PBEsol run on Ba2GaO3Cl (P4/nmm) finished: softest optical mode frequency at q = 0 (negative if unstable) = 41.05 cm^-1, mean high-frequency relative permittivity = 4.323, n_avg (long-wavelength limit, mean over directions) = 2.079, refractive index difference n_e − n_o = -0.079
PBEsol run on Cs3RbTe2 (P-4m2), +1.5% biaxial strain in the (001) plane, other dimensions held finished: softest optical mode frequency at q = 0 (negative if unstable) = 36.07 cm^-1, mean high-frequency relative permittivity = 3.589, n_avg (long-wavelength limit, mean over directions) = 1.894, refractive index difference n_e − n_o = -0.004
r2SCAN run on MgTiCuZn (F-43m), +1% biaxial strain in the (110) plane finished: softest optical mode frequency at q = 0 (negative if unstable) = 117.2 cm^-1
PBEsol run on scheelite-type ScVO4 (I41/a), +1% biaxial strain in the (110) plane finished: softest optical mode frequency at q = 0 (negative if unstable) = 171.0 cm^-1, mean high-frequency relative permittivity = 6.125, n_avg (long-wavelength limit, mean over directions) = 2.475
PET-OMAD-S (machine-learned potential) run on HgZn7S6Se2 (P3m1) finished: softest optical mode frequency at q = 0 (negative if unstable) = 23.22 cm^-1, average lattice thermal conductivity at 300 K = 4.585 W m⁻¹ K⁻¹, basal-plane (⊥ c) lattice thermal conductivity at T = 300 K = 5.803 W m⁻¹ K⁻¹, lattice thermal conductivity parallel to c (300 K) = 2.150 W m⁻¹ K⁻¹, mean phonon thermal conductivity κ_ph at 300 K, excluding phonon-isotope scattering = 4.780 W m⁻¹ K⁻¹
PET-OMAD-S+D3(BJ) (machine-learned potential) run on YLu2F3Br6 (C2/m), +1% uniaxial strain along [001] finished: softest optical mode frequency at q = 0 (negative if unstable) = 31.35 cm^-1
r2SCAN run on copper aluminum sulfide Cu3AlS4 (I-42m), +2.25% uniaxial strain along [001] finished: softest optical mode frequency at q = 0 (negative if unstable) = 97.27 cm^-1
r2SCAN run on Li3Tl2Br5 (C2/m), +1% biaxial strain in the (001) plane, other dimensions held finished: softest optical mode frequency at q = 0 (negative if unstable) = 27.29 cm^-1, mean high-frequency relative permittivity = 3.631, n_avg (long-wavelength limit, mean over directions) = 1.906
PBEsol run on sodium cadmium bromide NaCdBr3 (R-3) finished: softest optical mode frequency at q = 0 (negative if unstable) = 45.10 cm^-1, mean high-frequency relative permittivity = 3.670, n_avg (long-wavelength limit, mean over directions) = 1.916, refractive index difference n_e − n_o = -0.052
r2SCAN run on trizinc divanadate (Zn3V2O8) (P-1) finished: softest optical mode frequency at q = 0 (negative if unstable) = 61.88 cm^-1
r2SCAN run on MnZn2CoSe4 (P-42m), -0.75% uniaxial strain along [001] finished: softest optical mode frequency at q = 0 (negative if unstable) = 64.91 cm^-1
PBEsol run on YSbO4 (P2_1/c) finished: softest optical mode frequency at q = 0 (negative if unstable) = 62.58 cm^-1, mean high-frequency relative permittivity = 4.373, n_avg (long-wavelength limit, mean over directions) = 2.091
PET-OMat-S (machine-learned potential) run on Au-Ga compound Au2Ga (P6_3/mmc) finished: softest optical mode frequency at q = 0 (negative if unstable) = 48.26 cm^-1
r2SCAN run on Mg2Cd2S3Se (P3m1) finished: softest optical mode frequency at q = 0 (negative if unstable) = 33.55 cm^-1, average lattice thermal conductivity at 300 K = 9.579 W m⁻¹ K⁻¹, basal-plane (⊥ c) lattice thermal conductivity at T = 300 K = 11.40 W m⁻¹ K⁻¹, lattice thermal conductivity parallel to c (300 K) = 5.932 W m⁻¹ K⁻¹, mean phonon thermal conductivity κ_ph at 300 K, excluding phonon-isotope scattering = 9.954 W m⁻¹ K⁻¹
PET-OMAD-S (machine-learned potential) run on HfTiN2 (Pmma) finished: softest optical mode frequency at q = 0 (negative if unstable) = 147.3 cm^-1
HSE06 run on cadmium zinc tin oxide CdZnSn2O6 (R3), on the lattice of CoZnSn2O6 finished: softest optical mode frequency at q = 0 (negative if unstable) = 126.0 cm^-1
EAM (force field) run on W-Mo compound W3Mo5 (P-4m2) finished: softest optical mode frequency at q = 0 (negative if unstable) = 127.4 cm^-1
EAM (force field) run on Pt-Pd compound Pt5Pd (Cmmm), +1.5% shear strain between [001] and [100] finished: softest optical mode frequency at q = 0 (negative if unstable) = 86.43 cm^-1
LDA run on 1T-tantalum disulphide, -1.2% biaxial strain in the (0001) plane finished: softest optical mode frequency at q = 0 (negative if unstable) = 236.2 cm^-1
r2SCAN run on cesium silver hydride Cs2Ag3H5 (C2/m), on the lattice of Cs2Na3H5 finished: softest optical mode frequency at q = 0 (negative if unstable) = -652.1 cm^-1, mean high-frequency relative permittivity = 5.067, n_avg (long-wavelength limit, mean over directions) = 2.251
GFN1-xTB (tight binding) run on Ti4SiC5 (R3m) (remark: doubtful: it relaxed to a cell whose proportions differ from the given one's by over 8%) finished: softest optical mode frequency at q = 0 (negative if unstable) = 12.94 cm^-1
r2SCAN run on Ni-In compound Ni2In3 (P-3m1), +2% biaxial strain in the (11-20) plane finished: softest optical mode frequency at q = 0 (negative if unstable) = 103.0 cm^-1
PET-OMat-S (machine-learned potential) run on ScZr2MgN (P4/mmm), +0.8% biaxial strain in the (001) plane finished: softest optical mode frequency at q = 0 (negative if unstable) = 172.4 cm^-1
HSE06 run on antifluorite dimagnesium silicide, -1.2% uniaxial strain along [001] finished: softest optical mode frequency at q = 0 (negative if unstable) = 262.3 cm^-1